When Ba4PtTi2O10 (space group Cmce) is calculated with r2SCAN meta-GGA, the high-frequency dielectric constant ε∞ is 4.60, the ionic permittivity is 20.5, the n is 2.14, the linear birefringence is 0.084, the sub-gap reflectivity R is 0.132 and the electronic polarisability is 33.1 Å³ per formula unit.
We ran r2SCAN meta-GGA on Mg2MnIr5B2 (space group P4/mbm) and found that its average volume per atom is 12.9 Å³ per atom.
When Sc4ZrN4 (space group R-3m) (spin-orbit: if heavy) is calculated with r2SCAN with the coupling to phonons, the Sommerfeld constant from r2SCAN with any spin-orbit coupling correction included is 11.39 mJ/(mol K²).
When CrCuPd6 (space group P4/mmm) is calculated with r2SCAN meta-GGA (remark: not the ground state), the magnetization M is 0.39 Bohr magnetons per atom.
When RhPd2Ga8 (space group C2/m) is calculated with r2SCAN meta-GGA, the ⟨V_Bader⟩(Rh) is 19.2 Å3, the ⟨V_Bader⟩(Pd) is 18.6 Å3 and the ⟨V_Bader⟩(Ga) is 15.3 Å3.
When SrCuCr2O8 (space group P-1) is calculated with r2SCAN+U, the Cu local moment is 0.72 μB.
When Ni4B3 on 6H-SiC(0001) is calculated with r2SCAN with HSE06 band edges (remark: this method failed its lab check), the Ec − EF at the interface is 1.39 eV and the EF − Ev at the interface is 1.52 eV.
When Lu2ZnSb (space group Amm2) is calculated with DFT (PBEsol), the N(E) within ~0.2 eV of EF is 0.606 states/eV per atom, the average band velocity magnitude at EF is 3.896 10⁵ m/s, the GH is 43.19 GPa, the Young's modulus (Voigt–Reuss–Hill average) is 109.4 GPa, the direction-averaged Drude plasma frequency is 3.420 eV and the product of resistivity and electron mean free path, averaged over directions is 18.20 10⁻¹⁶ Ω m².
When NbCrRu (space group Amm2) is calculated with r2SCAN meta-GGA, the average volume per atom is 14.8 Å³ per atom.
When crystalline Hf3Ta on amorphous HfSiO4 with 7 O/nm² between them is calculated with r2SCAN meta-GGA (remark: a learned potential made the glass), the separated-electrode WF is 3.850 eV and the unrelaxed Wad is 1.624 J/m^2.
We ran HSE06 + spin-orbit coupling on holes in ZrNbO4F (space group P2221) and found that its (S²σ/τ)_max at T = 300 K is 14 ×10¹⁰ W/(m K² s), its (S²σ/τ)_max at T = 600 K is 35 ×10¹⁰ W/(m K² s) and its (S²σ/τ)_max at T = 900 K is 52 ×10¹⁰ W/(m K² s).
When B-Ta2O5 (space group C2/c) is calculated with r2SCAN meta-GGA, the magnetization M is 0.00 Bohr magnetons per atom.